Simulation summary

We ran HSE06+D3(BJ) on trigonal Hf₂ZrS₄Se₂ (P3m1, trigonal) and found that its unit cell volume (9 atoms) is 198.8 Å³.
We ran B3LYP on tetragonal Zn₈Be₈TiGe₁₅N₃₂ (P-4, tetragonal) and found that its unit cell volume is 673.3 Å³, its number of atoms in the cell is 64 and its volume per atom is 10.52 Å³.
We ran PET-OMAD-S (machine-learned potential) on In3As2Sb (P31m) and found that its unit cell volume (12 atoms) is 363.4 Å³ and its volume per atom is 30.28 Å³.
When hexagonal YNi₃Al₂ (P6/mmm, hexagonal) is calculated with r²SCAN, the unit cell volume is 87.96 Å³ and the number of formula units Z is 1.
When hexagonal CrWN₂ (P6₃/mmc, hexagonal) is calculated with PBE (remark: doubtful), the unit cell volume (8 atoms) is 74.88 Å³.
When hexagonal AgAu₃ (P6₃/mmc, hexagonal) is calculated with r²SCAN, the unit cell volume (8 atoms) is 140.0 Å³.
We ran HSE06 on monoclinic ordered Sn₀.₁₂₅Si₀.₃₇₅Ge₀.₅ (Pm, monoclinic) and found that its unit cell volume (8 atoms) is 185.0 Å³.
We ran rigid-ion Morse (force field) on monoclinic GeSi₂O₆ (C2, monoclinic) and found that its unit cell volume is 247.4 Å³ and its number of atoms in the cell is 18.
We ran PBEsol on trigonal Na₆S₅O (P3, trigonal) and found that its unit cell volume is 257.2 Å³, its number of atoms in the cell is 12 and its volume per atom is 21.43 Å³.
When trigonal GaBNP (P3m1, trigonal) is calculated with r²SCAN, the unit cell volume is 47.24 Å³, the number of formula units Z is 1 and the volume per atom is 11.81 Å³.
When W2Ti (Cmmm) is calculated with PBEsol, the unit cell volume is 186.4 Å³ and the number of formula units Z is 4.
We ran r²SCAN on monoclinic Pb₂ZnSnSe₄ (P2/m, monoclinic) and found that its unit cell volume (Z = 1) is 208.7 Å³ and its volume per atom is 26.09 Å³.